Compound  Symmetry  System  Theory  Remark  Result
CuAu-ordered GaAlN2  -  vanadium on the Ga site  r2SCAN with HSE06 band edges  -  emission width at 300 K (hole capture at charge 0) 0.61 eV
Li3AlSiO5  Pna21  -  r²SCAN  -  rms displacement along one axis at 298 K (Li) 0.103 Å; rms displacement along one axis at 298 K (Al) 0.066 Å; rms displacement along one axis at 298 K (Si) 0.065 Å; rms displacement along one axis at 298 K (O) 0.080 Å
CdIn4As4Se  R3m  holes  r2SCAN+SOC  The undoped crystal's own electrons and holes change the coefficient by 10 μV/K or more up to 10¹⁸ per cm³ at 300 K, up to 10¹⁹ at 600 K and up to 10²⁰ at 900 K, and the second set's often at heavier doping and lower temperature too. Those values, of which some even have their sign reversed, hang on the gap, and on giving electrons and holes the same relaxation time. r2SCAN usually makes a gap too narrow. HSE06 gives these bands a gap of 0.35 eV  Seebeck coefficient at 300 K (doping 1e+18 per cm³) 144 μV/K; Seebeck coefficient at 300 K (doping 1e+20 per cm³) 70 μV/K; Seebeck coefficient at 300 K (doping 1e+21 per cm³) 39 μV/K
antiperovskite La3InO  -  -  r²SCAN  -  density 6.91 g/cm³; energy above competing phases -64 meV/atom; cohesive energy 5.00 eV/atom; states at Fermi level 0.53 per eV per atom
Sc6Hf2WC8  Cm  interstitial He  r²SCAN  in a cell of 17 atoms  binding energy of one added He atom -0.56 eV; volume that one added He atom takes up 1.9 Å³
Au5AlBi  P4/mmm  -  r²SCAN  -  volume 20 Å³ per atom
Cd2GeP4  Pnma  -  r²SCAN  -  mean Bader basin volume (Cd) 20.7 Å³; mean Bader basin volume (Ge) 16.7 Å³; mean Bader basin volume (P) 23.8 Å³
hexagonal GaN(10-10) on Sb2TeSe2(0001)  -  -  r2SCAN+rVV10  -  work of separation 0.45 J/m²; shortest distance across 2.94 Å
SrNiGe  P213  -  r²SCAN  -  elastic constant (C11) 98.8 GPa; elastic constant (C12) 55.5 GPa; elastic constant (C44) 33.7 GPa
SrAg  Pnma  -  r²SCAN  -  daylight through a 10 nm film 46 %; width of hyperbolic range 0.00 eV; mean interband ε2 from 800 to 2500 nm 31
La2Pt4SnSb3  P-4m2  -  r²SCAN  -  states at Fermi level with spin-orbit coupling 0.43 per eV per atom
film of Hf(0001) on BaSnO3(100), coincidence cell 3  -  -  r2SCAN+rVV10 with HSE06 band edges  this method failed a lab check: a barrier's change between two metals on one substrate  electron barrier -0.815 eV; hole barrier 3.40 eV
AgSe2O5  C2/c  -  r2SCAN+rVV10  -  distance to the next valence band of its spin 0.03 eV
MgPbCdO2ICl  Cm  -  r²SCAN  -  calculated smallest direct gap 3.284 eV
D022 TiAl3  -  -  r²SCAN  -  density of states within about 0.2 eV of the Fermi level 0.413 states/eV per atom; mean Fermi velocity 4.949 10⁵ m/s
La3InO3  C2/m  -  r²SCAN  -  mean interband ε2 from 800 to 2500 nm 5.9